At the DFT (r2SCAN) level, Ca2MgGa3Al4 (space group P-4m2, #115) shows an interband ε2 (0.5 eV) of 33, an interband ε2 (0.75 eV) of 33, an interband ε2 (1 eV) of 30, an interband ε2 (1.25 eV) of 17, an interband ε2 (1.5 eV) of 25 and an interband ε2 (2 eV) of 33. According to DFT (r2SCAN), WRhPt (space group I4mm, #107) has an interband ε2 (3 eV) of 19 and an interband ε2 (5 eV) of 9.9. At the DFT (r2SCAN) level, Ca2La2Ru (space group P4/mmm, #123) shows an interband ε2 (3 eV) of 7.8 and an interband ε2 (5 eV) of 4.3. According to DFT (r2SCAN), ScTaAl2 (space group Pmmm, #47) has an interband ε2 (3 eV) of 15 and an interband ε2 (5 eV) of 8.4.